First-principles data

Formula	Space group	Case	Theory	Remark	Result	experiment
Y$_4$SnTe$_3$	I4/mmm, tetragonal	-	r²SCAN+rVV10	-	bulk elastic modulus 65 GPa	-
Ba6Cu11F34	P-1	-	r²SCAN+U	-	E$_{hull}$ 0.0 meV atom⁻¹; mass density 5.23 g cm⁻³	-
Tutton's salt Rb$_2$Fe(SO$_4$)$_2$·6H$_2$O	-	-	r²SCAN+U	-	main component V$_{zz}$ of the EFG tensor at Rb -1.55 ×10²¹ V/m²; η$_Q$(Rb) 0.89; unsigned quadrupole coupling constant (QCC) of Rb 5.01 MHz; position of the highest-frequency peak in the rubidium NQR spectrum 2.82 MHz; main component V$_{zz}$ of the EFG tensor at Fe 17.4 ×10²¹ V/m²; η$_Q$(Fe) 0.25	-
O	P4$_2$/mnm, tetragonal	-	r²SCAN+rVV10	-	energy separation to the next valence band of the same spin 0.00 eV	-
γ-Sn$_3$N$_4$	-	-	DFT-r2SCAN	-	highest lattice vibrational frequency 741 cm⁻¹; mean phonon frequency 385 cm⁻¹; Debye temperature from the mean phonon frequency 738 K; widest gap in the phonon density of states 72 cm⁻¹; zero-point vibrational energy 71.6 meV atom⁻¹; specific heat at constant volume at 298 K 0.311 J/(g K)	-
As$_4$S$_4$	C2/c, monoclinic	-	DFT-HSE06	-	calculated direct band gap 2.53 eV	-
cubic BaSnO3	Pm-3m	-	DD-r²SCANH with spin-orbit coupling	-	calculated band-gap energy 3.71 eV	band gap 3.0 eV
SrCrO$_4$	P2$_1$/c, monoclinic	(001) facet, no spin	DFT-r2SCAN	-	surface energy σ 0.38 J m⁻²	-
Zn$_8$Ge$_8$BiSb$_{15}$	C2, monoclinic	-	HSEsol	-	net magnetization 0.00 μB per atom	-
Sc$_3$Hg$_4$Cd	R$\bar{3}$m, rhombohedral	-	DFT-r2SCAN	-	ΔE$_f$ -0.41 eV/atom	-
K2PrI5	Pnma	-	DFT-HSE06	4f levels left out	calculated band-gap energy 3.87 eV	-
HfZrO4	Pc	F on O's site next to a vacancy of Hf, an ordered alloy	DFT-r2SCAN	F_O–v_Hf can rearrange into a lower defect; v_Hf can rearrange into a lower defect	E$_b$ for $\mathrm{F_{O}}$[+1] + $\mathrm{V_{Hf}}$[-4] ⇌ ($\mathrm{F_{O}}$-$\mathrm{V_{Hf}}$)[-3] (positive = bound) 1.52 eV	-
Sc$_6$Ga$_2$ON	Fm$\bar{3}$m, cubic	-	DFT-r2SCAN	-	DOS at the Fermi level 0.53 per eV per atom	-
ZrPdAuAl	P6$_3$mc, hexagonal	-	DFT-r2SCAN	-	average interband dielectric loss factor ε″ over the 800–2500 nm band 23	-
Fe$_3$C(010) with a Cu(111) overlayer	-	-	r²SCAN+rVV10	-	interface separation energy 3.66 J m⁻²; shortest film–substrate distance 2.39 Å; CPD 0.37 eV	-
Pa-3 PtP2(100) on F-43m GaAs(100)	-	-	r²SCAN+rVV10 with HSE06 band edges	-	VBO (PtP$_2$ relative to GaAs) -0.0381 eV; CBO (PtP$_2$ relative to GaAs) 0.413 eV	-
VMoGe$_4$	C2/m, monoclinic	-	DFT-r2SCAN	-	net magnetization 0.00 μB per atom	-
Mn3Ge	Pm-3n	-	MACE-MPA-0 (machine-learned potential)	-	mean atomic volume 12.2 Å³/atom	-
Y$_5$PdGa$_2$	Pbam, orthorhombic	-	DFT-r2SCAN	-	intensity reflection coefficient at 450 nm 44 %; intensity reflection coefficient at 550 nm 51 %; intensity reflection coefficient at 633 nm 57 %; intensity reflection coefficient at 650 nm 57 %	-
BP(001)–CoAl interface	-	-	r²SCAN with HSE06 band edges	this method failed a lab check: a barrier's change between two contacts on one III–V crystal; this method failed a lab check: a barrier's change between two nitrides or other such compounds on Si or Ge	n-type Schottky barrier 0.866 eV; p-type Schottky barrier 1.08 eV	-
LaBi$_2$O$_4$Te	P4/mmm, tetragonal	-	DFT-r2SCAN	-	calculated band-gap energy 0.00 eV	-
K$_3$Ta$_3$O$_6$(BO$_3$)$_2$	P$\bar{6}$2m, hexagonal	-	DFT-r2SCAN	-	unsigned quadrupole coupling constant (QCC) of Ta 1014 MHz; position of the highest-frequency peak in the tantalum NQR spectrum 217 MHz; main component V$_{zz}$ of the EFG tensor at B 2.40 ×10²¹ V/m²; η$_Q$(B) 0.00; unsigned quadrupole coupling constant (QCC) of B 2.36 MHz; position of the highest-frequency peak in the boron NQR spectrum 1.18 MHz	-
GaAl$_2$BN$_4$	P2$_1$, monoclinic	-	DFT-r2SCAN	-	mean atomic volume 9.9 Å³/atom	-
IrCo$_2$CuAl$_4$	R$\bar{3}$m, rhombohedral	-	MACE-MPA-0 (machine-learned potential)	-	G$_H$ 74.96 GPa; E$_{VRH}$ 197.9 GPa; elastic stiffness c11 307.9 GPa; elastic stiffness c12 128.7 GPa; elastic stiffness c13 105.9 GPa; elastic stiffness c33 352.6 GPa	-